{"compound": "chalcopyrite BeSnAs2", "system": "carbon substituting for arsenic, at the defect's most favorable μ limit", "method": "r2SCAN with HSE06 band edges", "formation energy for EF in the middle of the band gap [eV]": 2.21}
{"compound": "CaMg2Al2N4 (calcium magnesium aluminum nitride)", "space_group": "Cm", "system": "calculated at 600 K", "method": "r²SCAN", "median mean free path of heat carriers [nm]": 14, "median vg (heat carriers) [km/s]": 4.5, "thermal-conductivity-weighted median phonon lifetime [ps]": 3.1}
{"compound": "InBi (001) deposited on WC (11-20)", "method": "r2SCAN+rVV10", "work of separation per unit area [J/m2]": 1.93, "smallest cross-interface atomic separation [angstrom]": 2.31, "contact potential difference (CPD) [eV]": -0.407}
{"compound": "FeSi (iron silicide)", "space_group": "Pm-3m", "method": "r²SCAN", "absorption cross section per unit volume of a small sphere in water from 400 to 700 nm [μm²/μm³]": 10, "absorption cross section per unit volume of a small sphere in water from 700 to 1350 nm [μm²/μm³]": 5.1}